DFT results

Q: What does GGA-PBEsol give for orthorhombic Co$_{2}$Ni$_{2}$Cu$_{3}$Pd in #25 (remark: another spin order may be lower)?
A: The net magnetic moment is 4.62 μB per formula unit.

Q: What does r²SCAN give for orthorhombic Co$_{2}$Pt in #63?
A: The magnetic moment per formula unit is 4.21 μB.

Q: What does PBEsol+SOC give for trigonal V$_{2}$ZrS$_{4}$Te$_{2}$ in #164 (remark: another spin order may be lower)?
A: The magnetic moment per formula unit is 2.29 μB.

Task: estimate the GGA-PBEsol result for LiRuAl2 in Fm-3m.
Answer: net moment per formula unit 0.00 μB

Task: estimate the r2SCAN+rVV10 result for orthorhombic Ir$_{2}$SiO$_{7}$ in #17.
Answer: total magnetic moment per formula unit 0.00 μB

Task: estimate the r²SCAN result for monoclinic Sc$_{2}$Se$_{2}$S in #12.
Answer: magnetic moment 0.00 μB per formula unit

Task: estimate the r²SCAN result for LiV2O4 in Fd-3m.
Answer: magnetic moment 3.00 μB per formula unit

Task: estimate the r2SCAN+rVV10 result for TlReOCl5 in C2.
Answer: magnetic moment per formula unit 0.00 μB

Task: estimate the r2SCAN+rVV10 result for tetragonal PrZrCl$_{7}$ in #131 (remark: 4f moments left out).
Answer: total magnetic moment 0.00 μB per formula unit

Task: estimate the r²SCAN result for tetragonal La$_{2}$CoRuSi$_{2}$ in #115.
Answer: total spin moment 0.00 μB per formula unit

Task: estimate the r²SCAN result for hexagonal La$_{3}$Sc$_{2}$Sn$_{3}$ in #193.
Answer: net magnetic moment 2.77 μB per formula unit

Q: What does r²SCAN give for tetragonal LaTaO$_{4}$ in #141?
A: The total magnetic moment per formula unit is 0.00 μB.

Task: estimate the GGA-PBEsol result for monoclinic NbSbO$_{5}$ in #14.
Answer: total magnetic moment per formula unit 0.00 μB

Task: estimate the HSE result for tetragonal Y$_{3}$Fe$_{2}$Zn in #123 (remark: another spin order may be lower).
Answer: total magnetic moment 5.38 μB per formula unit

Q: What does r²SCAN give for AgInTe2 in Ima2?
A: The total magnetic moment is 0.00 μB/formula unit.

Q: What does r2SCAN+U give for βII-Li$_{2}$CoSiO$_{4}$?
A: The total magnetic moment is 0.00 μB/formula unit.

Task: estimate the r2SCAN+D4 result for cubic CaFe$_{4}$Sb$_{12}$ in #204 (remark: in its own antiferromagnetic order).
Answer: net magnetic moment 0.00 μB per formula unit

Q: What does r²SCAN give for cubic Tl$_{3}$TaS$_{4}$ in #217?
A: The M$_{tot}$ per f.u. is 0.00 Bohr magnetons.

Q: What does r2SCAN+U give for monoclinic YMnO$_{3}$ in #11?
A: The total spin moment is 0.00 μB per formula unit.

Task: estimate the r²SCAN result for tetragonal Mg$_{4}$ZrTaFe$_{2}$Rh$_{8}$ in #139 (remark: another spin order may be lower).
Answer: net magnetic moment 9.05 μB per formula unit

Q: What does r²SCAN give for rhombohedral V$_{4}$C$_{3}$H in #166?
A: The net moment is 0.00 μB/formula unit.

Task: estimate the HSE result for monoclinic Nb$_{2}$CrMn$_{3}$Ru$_{6}$ in #12 (remark: another spin order may be lower).
Answer: magnetic moment 13.81 μB/formula unit

Task: estimate the r2SCAN+rVV10 result for orthorhombic CsCuSe$_{4}$ in #19.
Answer: net magnetic moment 0.00 μB/formula unit

Q: What does HSE give for hexagonal BaReO$_{3}$ in #194?
A: The total magnetic moment is 0.00 μB/formula unit.